{"compound": "monoclinic Sc₂Ti₂O₇", "space_group": "C2/c, monoclinic", "method": "r2SCAN+U+rVV10", "volume of the conventional unit cell (88 atoms) [Å³]": 954.8}
{"compound": "B20 PdAl", "method": "GGA-PBEsol", "volume of the conventional unit cell (8 atoms) [Å³]": 114.2}
{"compound": "monoclinic CsAuSe₃", "space_group": "C2/c, monoclinic", "method": "GGA-PBE", "volume of the conventional unit cell (20 atoms) [Å³]": 698.0}
{"compound": "tetragonal Ta₂TiC₂Si", "space_group": "I4mm, tetragonal", "method": "MACE-MPA-0 (machine-learned potential)", "volume of the conventional unit cell (12 atoms) [Å³]": 162.4}
{"compound": "AuHf2(PO4)3", "space_group": "C2", "method": "r²SCAN", "volume of the conventional unit cell (Z = 4) [Å³]": 1040, "volume per atom [Å³]": 14.44}
{"compound": "inverse perovskite Ca₃PbO", "method": "GGA-PBEsol", "volume of the conventional unit cell (5 atoms) [Å³]": 110.6}
{"compound": "GdYCu4", "space_group": "Imm2", "method": "r²SCAN", "volume of the conventional unit cell [Å³]": 213.5, "number of atoms in the cell": 12}
{"compound": "tetragonal NaMgN", "space_group": "P4/nmm, tetragonal", "method": "r²SCAN", "volume of the conventional unit cell [Å³]": 81.24, "number of atoms in the cell": 6}
{"compound": "trigonal SnSi₃C₂Ge₂", "space_group": "P3m1, trigonal", "method": "MACE-MPA-0 (machine-learned potential)", "volume of the conventional unit cell [Å³]": 127.7, "number of formula units Z": 1}
{"compound": "monoclinic KAmO₄", "space_group": "C2/c, monoclinic", "method": "r²SCAN", "volume of the conventional unit cell (24 atoms) [Å³]": 372.0}
{"compound": "half-Heusler MgPdSb", "method": "r²SCAN", "volume of the conventional unit cell (12 atoms) [Å³]": 249.5}
{"compound": "tetragonal Fe₂PtAu", "space_group": "P4/mmm, tetragonal", "method": "EAM (force field)", "volume of the conventional unit cell [Å³]": 54.06, "number of formula units Z": 1}
{"compound": "orthorhombic Ag₃Al", "space_group": "Pmm2, orthorhombic", "method": "optB88-vdW", "volume of the conventional unit cell [Å³]": 68.45, "number of atoms in the cell": 4}
{"compound": "ZrSnO4", "space_group": "Cmmm", "method": "GGA-PBEsol", "volume of the conventional unit cell [Å³]": 150.1, "number of atoms in the cell": 12}
{"compound": "monoclinic Ag₂In₂Te₃Se", "space_group": "C2, monoclinic", "method": "r2SCAN+rVV10", "volume of the conventional unit cell (16 atoms) [Å³]": 510.2}
{"compound": "orthorhombic ZnSnO₂", "space_group": "Pmm2, orthorhombic", "method": "PBE+D3(BJ)", "volume of the conventional unit cell (16 atoms) [Å³]": 263.1}